compound & symmetry & method & result \\
\hline
Rh2Pd2Pt & Cmcm & r2SCAN meta-GGA & real part of the dielectric constant at a wavelength of 633 nm -29; optical dielectric constant (imaginary part, 633 nm) 24 \\
monoclinic potassium yttrium carbonate & C2/c & r2SCAN meta-GGA & K-site Vzz 0.84 ×10²¹ V/m²; ηQ(K) 0.35; abs(CQ) for K 1.23 MHz; highest zero-field quadrupole resonance frequency of the K nuclei 0.626 MHz; Y-site Vzz -3.82 ×10²¹ V/m²; ηQ(Y) 0.96 \\